Computed values

| Compound | Case | Functional | Remark | Computed optical band gap [eV] | experiment |
|---|---|---|---|---|---|
| sillenite-type Bi12GeO20 | on the r2SCAN structure | r²SCAN with spin-orbit coupling, by independent particles and with the shift to HSE06's gap, where absorption reaches 1 per μm | by direct transitions alone, 0.24 eV above the indirect gap | 3.54 | optical gap = 3.0 eV (approximate absorption edge) |